Calculated properties

Mn5Ir (C2/m)
functional: PBEsol+DMFT
remark: not the ground state
γel: 42.168 mJ/(mol K²)